DFT results

## monoclinic Ba$_2$BiSbO$_6$, free carriers (electrons)
r2SCAN+SOC results
Seebeck coefficient at 900 K (doping 1e+18 per cm³): -643 μV/K
Seebeck coefficient at 900 K (doping 1e+19 per cm³): -446 μV/K
Seebeck coefficient at 900 K (doping 1e+20 per cm³): -258 μV/K
Seebeck coefficient at 900 K (doping 1e+21 per cm³): -105 μV/K

## Ca$_2$Pd(PO$_4$)$_2$ (space group #12)
r2SCAN meta-GGA results
mean Bader charge (Ca): 1.68 e
mean Bader charge (Pd): 0.99 e
mean Bader charge (P): 3.86 e
mean Bader charge (O): -1.51 e

## WCo (space group #194)
r2SCAN+SOC results
orbital moments (spins along c, Co): 0.040 μB
orbital moments (spins along a, Co): 0.055 μB

## Sr$_3$Pd$_7$Ag$_2$ (space group #166)
r2SCAN meta-GGA results
electrons per atom (filled shells, Pd 4d): 9.5
band centre from the Fermi level (filled shells, Pd 4d): -2.44 eV
electrons per atom (filled shells, Ag 4d): 9.9
band centre from the Fermi level (filled shells, Ag 4d): -4.78 eV

## Ca5InAl5 (space group P-6m2)
r2SCAN meta-GGA results
mean Bader basin volume (Ca): 16.4 Å³
mean Bader basin volume (In): 57.4 Å³
mean Bader basin volume (Al): 28.2 Å³

## Rb$_2$ZnSnTe$_4$ (space group #121)
DFT (PBEsol) results
formation energy: -0.61 eV/atom

## NZP-type SrZr$_4$(PO$_4$)$_6$
r2SCAN meta-GGA results
electrons per atom (filled shells, Zr 4d): 1.7
band centre from the valence band top (filled shells, Zr 4d): -3.75 eV
electrons per atom (filled shells, P 3p): 1.0
band centre from the valence band top (filled shells, P 3p): -4.89 eV
electrons per atom (filled shells, O 2p): 5.0
band centre from the valence band top (filled shells, O 2p): -2.56 eV

## CuAl2-type Ta2Ni (space group I4/mcm), (100) surface, no spin
r2SCAN meta-GGA results
work function: 3.67 eV